Simulation summary

According to r²SCAN, tetragonal LiBaZr2F11 in I4/m has a root mean square atomic displacement (Li, ∥ c, 298 K) of 0.131 Å, an rms displacement of Li perpendicular to c at 298 K of 0.128 Å, a root mean square atomic displacement (Ba, ∥ c, 298 K) of 0.091 Å, an rms displacement of Ba perpendicular to c at 298 K of 0.106 Å, a root mean square atomic displacement (Zr, ∥ c, 298 K) of 0.079 Å and an rms displacement of Zr perpendicular to c at 298 K of 0.072 Å.
According to r²SCAN, Gd3FeAlS7 in P63 has a root mean square atomic displacement (S, ∥ c, 298 K) of 0.092 Å and an rms displacement of S perpendicular to c at 298 K of 0.092 Å.
According to r²SCAN, orthorhombic KBaPO4 in Pnma has a r.m.s. amplitude of vibration of potassium parallel to the a axis at 298 K of 0.145 Å, a b-axis RMS displacement of K at 298 K of 0.113 Å, a root mean square atomic displacement (K, ∥ c, 298 K) of 0.128 Å, a r.m.s. amplitude of vibration of barium parallel to the a axis at 298 K of 0.082 Å, a b-axis RMS displacement of Ba at 298 K of 0.100 Å and a root mean square atomic displacement (Ba, ∥ c, 298 K) of 0.087 Å.
According to r²SCAN+U, monoclinic Cu2CoSiO5 in C2/m has a r.m.s. amplitude of vibration of copper parallel to the a axis at 298 K of 0.083 Å, a b-axis RMS displacement of Cu at 298 K of 0.103 Å, a root mean square atomic displacement (Cu, ∥ c, 298 K) of 0.065 Å, a r.m.s. amplitude of vibration of cobalt parallel to the a axis at 298 K of 0.078 Å, a b-axis RMS displacement of Co at 298 K of 0.071 Å and a root mean square atomic displacement (Co, ∥ c, 298 K) of 0.096 Å.
According to r²SCAN, monoclinic LaSc3S6 in P21/m has a r.m.s. amplitude of vibration of sulfur parallel to the a axis at 298 K of 0.085 Å, a b-axis RMS displacement of S at 298 K of 0.083 Å and a root mean square atomic displacement (S, ∥ c, 298 K) of 0.084 Å.
According to r²SCAN, Na2BeGeO4 in P21/c has a r.m.s. amplitude of vibration of germanium parallel to the a axis at 298 K of 0.063 Å, a b-axis RMS displacement of Ge at 298 K of 0.068 Å, a root mean square atomic displacement (Ge, ∥ c, 298 K) of 0.069 Å, a r.m.s. amplitude of vibration of oxygen parallel to the a axis at 298 K of 0.079 Å, a b-axis RMS displacement of O at 298 K of 0.091 Å and a root mean square atomic displacement (O, ∥ c, 298 K) of 0.094 Å.
At the r²SCAN+U level, monoclinic Ca6Ni5O15 in P21 shows a r.m.s. amplitude of vibration of calcium parallel to the a axis at 298 K of 0.086 Å, a b-axis RMS displacement of Ca at 298 K of 0.079 Å, a root mean square atomic displacement (Ca, ∥ c, 298 K) of 0.091 Å, a r.m.s. amplitude of vibration of nickel parallel to the a axis at 298 K of 0.063 Å, a b-axis RMS displacement of Ni at 298 K of 0.064 Å and a root mean square atomic displacement (Ni, ∥ c, 298 K) of 0.063 Å.
According to r²SCAN+rVV10, tetragonal Ag2(NH3)4SO4 in P-421c has a root mean square atomic displacement (Ag, ∥ c, 298 K) of 0.150 Å, an rms displacement of Ag perpendicular to c at 298 K of 0.171 Å, a root mean square atomic displacement (O, ∥ c, 298 K) of 0.170 Å, an rms displacement of O perpendicular to c at 298 K of 0.178 Å, a root mean square atomic displacement (N, ∥ c, 298 K) of 0.152 Å and an rms displacement of N perpendicular to c at 298 K of 0.166 Å.
According to r²SCAN, CaCu2S2 in P-3m1 has a root mean square atomic displacement (Ca, ∥ c, 298 K) of 0.092 Å, an rms displacement of Ca perpendicular to c at 298 K of 0.088 Å, a root mean square atomic displacement (Cu, ∥ c, 298 K) of 0.125 Å, an rms displacement of Cu perpendicular to c at 298 K of 0.129 Å, a root mean square atomic displacement (S, ∥ c, 298 K) of 0.086 Å and an rms displacement of S perpendicular to c at 298 K of 0.086 Å.
At the r²SCAN level, Na4BiPu3S8 in R-3m shows a root mean square atomic displacement (Na, ∥ c, 298 K) of 0.129 Å, an rms displacement of Na perpendicular to c at 298 K of 0.145 Å, a root mean square atomic displacement (Bi, ∥ c, 298 K) of 0.107 Å, an rms displacement of Bi perpendicular to c at 298 K of 0.093 Å, a root mean square atomic displacement (Pu, ∥ c, 298 K) of 0.101 Å and an rms displacement of Pu perpendicular to c at 298 K of 0.083 Å.
At the r²SCAN+U+rVV10 level, triclinic VBr3 in P-1 shows a r.m.s. amplitude of vibration of vanadium parallel to the a axis at 298 K of 0.107 Å, a b-axis RMS displacement of V at 298 K of 0.107 Å, a root mean square atomic displacement (V, ∥ c, 298 K) of 0.127 Å, a r.m.s. amplitude of vibration of bromine parallel to the a axis at 298 K of 0.127 Å, a b-axis RMS displacement of Br at 298 K of 0.127 Å and a root mean square atomic displacement (Br, ∥ c, 298 K) of 0.136 Å.
At the r²SCAN level, orthorhombic CdSO4 in Cmcm shows a r.m.s. amplitude of vibration of cadmium parallel to the a axis at 298 K of 0.122 Å, a b-axis RMS displacement of Cd at 298 K of 0.109 Å, a root mean square atomic displacement (Cd, ∥ c, 298 K) of 0.090 Å, a r.m.s. amplitude of vibration of sulfur parallel to the a axis at 298 K of 0.080 Å, a b-axis RMS displacement of S at 298 K of 0.091 Å and a root mean square atomic displacement (S, ∥ c, 298 K) of 0.094 Å.